Calculated properties

orthorhombic ruthenium tetrabromide (RuBr4) in Cmmm by r2SCAN+rVV10 -> mh* (∥ c) 2.4 m₀, hole mass along the a-axis 3.1 m₀, hole mass along the b-axis 9.5 m₀
monoclinic TlH4Cl in C2/m by r2SCAN+rVV10 -> hole mass along the b-axis 0.35 m₀, mh* (∥ c) 0.36 m₀